First-principles data

1. FrCmSe2 (No. 166): HSE06 hybrid DFT computed least direct gap 2.64 eV, computed band gap with spin-orbit coupling 2.39 eV
2. BaPd(SO4)2 (No. 12), free carriers (electrons): HSE06 + SOC Seebeck coefficient at 300 K (doping 1e+18 per cm³) -734 μV/K, Seebeck coefficient at 300 K (doping 1e+19 per cm³) -536 μV/K, Seebeck coefficient at 300 K (doping 1e+20 per cm³) -336 μV/K, Seebeck coefficient at 300 K (doping 1e+21 per cm³) -126 μV/K